First-principles data

Task: estimate the r2SCAN+rVV10, against HSE06's band edges result for a Zn<sub>In</sub> center in InOF (Pmmn, no. 59).
Answer: defect acceptor level above the valence band edge 1.42 eV and deepest defect level measured from the nearest band edge 1.42 eV